Compound	Space group	System	Functional	Remark	Result
Cd2Ge2As3P	C2	O on P's site	r²SCAN+rVV10 with HSE06 band edges	-	transition level above valence band (+1/-1) 0.51 eV; transition level below conduction band (+1/-1) 0.31 eV
monoclinic Zn2Si2As3P	C2, No. 5	substitutional Al impurity at the Zn site (AlZn)	HSE	-	transition level above valence band (+1/0) 1.76 eV; transition level below conduction band (+1/0) 0.03 eV
tetragonal Zn2OS	I-42d, No. 122	substitutional Li impurity at the Zn site (LiZn)	DD-RSH-CAM	further charges may be stable	transition level above valence band (0/-1) 0.92 eV; transition level below conduction band (0/-1) 2.42 eV
monoclinic V2O3(SeO4)2	C2/c, No. 15	substitutional Mo impurity at the vanadium site (Mo(V))	HSE	-	transition level above valence band (+1/0) 2.46 eV; transition level below conduction band (+1/0) 1.27 eV
InGaO3 II	-	Ga self-interstitial (Ga(i))	DD-RSH-CAM	-	transition level above valence band (+3/+1) 3.86 eV; transition level below conduction band (+3/+1) 0.63 eV
monoclinic Li3BN2	-	substitutional Be impurity at the B site (BeB)	r²SCAN with HSE06 band edges	-	transition level above valence band (0/-1) 1.18 eV; transition level below conduction band (0/-1) 3.53 eV
cubic ZrOS	P2_13, No. 198	substitutional Nb impurity at the Zr site (NbZr)	HSE	-	transition level above valence band (+1/0) 2.08 eV; transition level below conduction band (+1/0) 1.46 eV; transition level above valence band (0/-1) 2.57 eV; transition level below conduction band (0/-1) 0.97 eV
a-Al–N–O (42.9 at.% Al, 14.3 at.% N and 42.9 at.% O)	-	substitutional Eu impurity at the Al site (EuAl), site-to-site average	HSE	this method failed its lab check in oxides; a learned potential made the glass	transition level above valence band (0/-1) 2.95 eV; transition level below conduction band (0/-1) 1.62 eV
tetragonal PtS (platinum sulfide)	P4_2/mmc, No. 131	S self-interstitial (S(i))	HSE	-	transition level above valence band (+2/+1) 0.43 eV; transition level below conduction band (+2/+1) 1.23 eV; transition level above valence band (+1/0) 0.55 eV; transition level below conduction band (+1/0) 1.10 eV
Hf3ZrO8	I-42m	interstitial Zr	r²SCAN with HSE06 band edges	further charges may be stable	transition level above valence band (+1/0) 4.45 eV; transition level below conduction band (+1/0) 1.71 eV
tetragonal AgZn2InTe4 (silver zinc indium telluride)	I-42m, No. 121	Te monovacancy (VTe)	r²SCAN+rVV10 with HSE06 band edges	-	transition level above valence band (+2/0) 0.21 eV; transition level below conduction band (+2/0) 1.32 eV; transition level above valence band (0/-2) 1.29 eV; transition level below conduction band (0/-2) 0.24 eV
Y2Mo3O12	P-421m	interstitial H	HSE	further charges may be stable	transition level above valence band (+1/0) 4.17 eV; transition level below conduction band (+1/0) 0.86 eV
brannerite-type ZnV2O6	C2/m	interstitial V	HSE	further charges may be stable	transition level above valence band (+5/+4) 1.47 eV; transition level below conduction band (+5/+4) 2.35 eV; transition level above valence band (+4/+3) 1.67 eV; transition level below conduction band (+4/+3) 2.14 eV; transition level above valence band (+3/+2) 1.76 eV; transition level below conduction band (+3/+2) 2.06 eV
TbTaO4	C2/c	Ta on Tb's site	r²SCAN with HSE06 band edges	further charges may be stable; 4f levels left out	transition level above valence band (+2/+1) 3.95 eV; transition level below conduction band (+2/+1) 1.76 eV; transition level above valence band (+1/0) 4.85 eV; transition level below conduction band (+1/0) 0.85 eV; transition level above valence band (0/-1) 5.18 eV
wurtzite AlN	-	Ca–vacancy complex (CaAl–VAl)	r²SCAN	the host may rearrange around Ca_Al–v_Al(0); the host may rearrange around Ca_Al–v_Al(-1); Ca_Al–v_Al can rearrange into a lower defect	transition level above valence band (0/-1) 1.28 eV
HfSiO4	I41/amd	La on Hf's site next to La on Hf's site	PBE0	-	transition level above valence band (+1/0) 0.67 eV; transition level above valence band (0/-1) 0.87 eV; transition level above valence band (-1/-2) 1.17 eV